Computed values

## PtPd$_{4}$Ti$_{5}$ (space group P4/mmm)
DFT-r2SCAN results
bulk modulus: 174 GPa

## GaCu$_{2}$SeS$_{2}$ (space group Cc)
DFT-r2SCAN results
bulk modulus: 80 GPa

## B$_{3}$ON$_{2}$F (space group Pnma)
r2SCAN+rVV10 results
bulk modulus: 52 GPa

## Mg$_{3}$V$_{2}$O$_{9}$H$_{2}$ (space group P$\bar{3}$m1)
r2SCAN+U results
bulk modulus: 64 GPa

## PdFe (space group P4/nmm)
DFT-r2SCAN results
bulk modulus: 172 GPa

## Li5Ca3Ag2 (space group P4/mbm)
DFT-r2SCAN results
bulk modulus: 24 GPa

## Fe$_{2}$NaF$_{6}$ (space group P4$_{2}$nm)
r2SCAN+U results
bulk modulus: 80 GPa

## Nb$_{13}$Cr$_{2}$O$_{15}$ (space group C2/m)
DFT-r2SCAN results
bulk modulus: 249 GPa

## Al$_{6}$Zn$_{3}$La$_{2}$ (space group P$\bar{6}$2m)
DFT-r2SCAN results
bulk modulus: 77 GPa

## SrZnIn2Sn (space group I4mm)
DFT-r2SCAN results
bulk modulus: 46 GPa

## Cu$_{4}$ScP$_{2}$ (space group P4$_{2}$/mnm)
DFT (LDA) results
bulk modulus: 162 GPa

## InZn$_{2}$AgS$_{4}$ (space group I$\bar{4}$2m)
DFT (LDA) results
bulk modulus: 79 GPa

## Au$_{4}$Pd$_{3}$Ti$_{2}$ (space group C2/m)
DFT-r2SCAN results
bulk modulus: 177 GPa

## Co2Ni3Cu (space group P4/mmm)
DFT-r2SCAN results
bulk modulus: 211 GPa

## Ba$_{2}$K$_{2}$O$_{3}$ (space group C2/m)
DFT-r2SCAN results
bulk modulus: 36 GPa

## Ga$_{2}$Zn$_{4}$Ti$_{3}$ (space group C2/m)
DFT-r2SCAN results
bulk modulus: 122 GPa